Computed values

| Compound | Space group | System | Functional | Remark | Result |
|---|---|---|---|---|---|
| intermetallic PdAu4Al | #38 | Pt substituting for Pd, sublattice concentration 1/6 | LDA | - | electronic density of states near the Fermi level (within about 0.4 eV) 0.331 states/eV per atom |
| Sc5Ge3 | P63/mcm | -1.5% biaxial strain in the (0001) plane | PBEsol | doubtful: the average over energy may be far from the value at the Fermi level itself, and can even change the other way | electronic density of states near the Fermi level (within about 0.4 eV) 0.630 states/eV per atom |
| B11 TiAu | P4/nmm | Pb substituting for Au, 1 in 16 | EV93 | doubtful: the average over energy may be far from the value at the Fermi level itself, and can even change the other way | electronic density of states near the Fermi level (within about 0.4 eV) 0.582 states/eV per atom |
| HfTiAg10 | I4/mmm | +0.5% uniaxial strain along [001] | HSE06 | - | electronic density of states near the Fermi level (within about 0.4 eV) 0.471 states/eV per atom; energy relative to the unstrained structure 0.116 meV/atom; longitudinal stress in uniaxial tension (+) or compression (−) 0.284 GPa |
| Co4Ag5Cu3 | P3m1 | - | HSE12 | doubtful: the cell isn't fully relaxed | electronic density of states near the Fermi level (within about 0.4 eV) 0.245 states/eV per atom; spin polarisation in the vicinity of the Fermi level -9.97 %; maximum local spin moment 2.424 μB |
| intermetallic Rh3Sn | #221 | In substituting for Sn, sublattice concentration 1/8 | r2SCAN | - | electronic density of states near the Fermi level (within about 0.4 eV) 0.971 states/eV per atom |
| intermetallic Ta3Fe | #63 | - | OFR2 | - | electronic density of states near the Fermi level (within about 0.4 eV) 0.795 states/eV per atom |
| In2BiSe2S2 | Imma | - | HSE06 | - | electronic density of states near the Fermi level (within about 0.4 eV) 0.216 states/eV per atom |
| intermetallic Nb2Cr3Mo | #166 | - | PBEsol | - | electronic density of states near the Fermi level (within about 0.4 eV) 1.155 states/eV per atom; modulus of rigidity (Hill average) 55.09 GPa; Young's modulus (Voigt–Reuss–Hill average) 153.6 GPa; highest zone-center phonon frequency of the computed cell 402.3 1/cm; enthalpy of mixing ΔH_mix from the Fd-3m end members NbCr2 and NbMo2 23.98 meV/atom; Poisson's ratio (Voigt–Reuss–Hill average) 0.394 |
| intermetallic Y3Ni2Zn | #123 | neutral vacant Y site (next to 8 Ni and 6 Y), 24-atom supercell | HSE06 | - | electronic density of states near the Fermi level (within about 0.4 eV) 0.559 states/eV per atom |
| intermetallic CrRhNi2 | #22 | biaxially strained by -2.4% in the (001) plane | LDA | - | electronic density of states near the Fermi level (within about 0.4 eV) 1.303 states/eV per atom; maximum local spin moment 0.923 μB |
| intermetallic Mg3Zr4 | #176 | - | PBEsol | - | electronic density of states near the Fermi level (within about 0.4 eV) 0.881 states/eV per atom |
| intermetallic HfPd6Ag | #65 | atomic ordering with P4/mmm symmetry | r2SCAN | - | electronic density of states near the Fermi level (within about 0.4 eV) 0.760 states/eV per atom |
| intermetallic LaPd4Al | #65 | Hf substituting for La, sublattice concentration 1/6 | PBEsol | - | electronic density of states near the Fermi level (within about 0.4 eV) 0.401 states/eV per atom |
| Zr5CSb3 | #193 | Ti substituting for Zr (17-fold site), sublattice concentration 1/20 | r²SCAN+SOC | - | electronic density of states near the Fermi level (within about 0.4 eV) 0.522 states/eV per atom |
| B11 TiCu | - | - | PBEsol | - | electronic density of states near the Fermi level (within about 0.4 eV) 0.600 states/eV per atom |
| magnesium iridium cobalt carbide MgIr2CoC | #123 | - | LDA | - | electronic density of states near the Fermi level (within about 0.4 eV) 0.611 states/eV per atom |
| barium indium nitride Ba8InN4 | #166 | - | SCAN | doubtful: the average over energy may be far from the value at the Fermi level itself, and can even change the other way | electronic density of states near the Fermi level (within about 0.4 eV) 0.508 states/eV per atom |
| Ti6CN2 | #162 | - | r2SCAN | - | electronic density of states near the Fermi level (within about 0.4 eV) 0.665 states/eV per atom; spin polarisation in the vicinity of the Fermi level -2.81 %; maximum local spin moment 0.145 μB |
| MgCd3B8 | P6/mmm | - | BEEF-vdW | - | electronic density of states near the Fermi level (within about 0.4 eV) 0.231 states/eV per atom; modulus of rigidity (Hill average) 64.01 GPa; Young's modulus (Voigt–Reuss–Hill average) 167.1 GPa; elastic constant C11 346.7 GPa; elastic constant C12 95.84 GPa; elastic constant C13 58.37 GPa |
| intermetallic W2Mn3Au | #194 | - | r2SCAN | - | electronic density of states near the Fermi level (within about 0.4 eV) 1.101 states/eV per atom; spin polarisation in the vicinity of the Fermi level 41.76 %; maximum local spin moment 0.996 μB |
| InB4Sb5 | #8 | Si substituting for B (site 2 of 2), sublattice concentration 1/12 | PBEsol | - | electronic density of states near the Fermi level (within about 0.4 eV) 0.206 states/eV per atom |
| intermetallic YNi2Al3 | #191 | neutral vacant Y site (18-fold site), 36-atom supercell | AM05 | - | electronic density of states near the Fermi level (within about 0.4 eV) 0.472 states/eV per atom |
| tin chromium molybdenum sulfide Sn2CrMoS8 | #156 | - | LDA+SOC | not the ground state | electronic density of states near the Fermi level (within about 0.4 eV) 0.256 states/eV per atom; maximum local spin moment 0.233 μB; largest single-atom μ_orb (magnitude) 0.002 μB |
| La2RuAlO6 | R-3 | - | PBEsol | - | electronic density of states near the Fermi level (within about 0.4 eV) 0.407 states/eV per atom; spin polarisation in the vicinity of the Fermi level -54.37 %; modulus of rigidity (Hill average) 60.98 GPa; Young's modulus (Voigt–Reuss–Hill average) 166.0 GPa; elastic constant C11 283.9 GPa; elastic constant C12 179.2 GPa |
| copper manganese oxide Cu6MnO8 | #139 | Al substituting for Cu, sublattice concentration 1/12 | r2SCAN | - | electronic density of states near the Fermi level (within about 0.4 eV) 0.217 states/eV per atom |
| vanadium ruthenium germanide V5RuGe2 | #115 | - | PBEsol | - | electronic density of states near the Fermi level (within about 0.4 eV) 0.614 states/eV per atom |
| Ti3SiO | #63 | - | PBEsol | - | electronic density of states near the Fermi level (within about 0.4 eV) 0.533 states/eV per atom |
| calcium lanthanum silver silicide CaLaAgSi3 | #69 | Zn substituting for Si (site 1 of 2), sublattice concentration 1/12 | AM05 | - | electronic density of states near the Fermi level (within about 0.4 eV) 0.377 states/eV per atom |
| Pt4Se7S | P3m1 | - | rVV10 | - | electronic density of states near the Fermi level (within about 0.4 eV) 0.283 states/eV per atom; modulus of rigidity (Hill average) 31.37 GPa; Young's modulus (Voigt–Reuss–Hill average) 78.67 GPa; highest zone-center phonon frequency of the computed cell 276.6 1/cm; enthalpy of mixing ΔH_mix from the P-3m1 end members PtS2 and PtSe2 3.981 meV/atom; Poisson's ratio (Voigt–Reuss–Hill average) 0.254 |
| A15 V3Ir | - | - | r2SCAN | - | electronic density of states near the Fermi level (within about 0.4 eV) 0.704 states/eV per atom; highest zone-center phonon frequency of the computed cell 344.8 1/cm |
| intermetallic PdPt3Al8 | #221 | - | r2SCAN | doubtful | electronic density of states near the Fermi level (within about 0.4 eV) 0.323 states/eV per atom |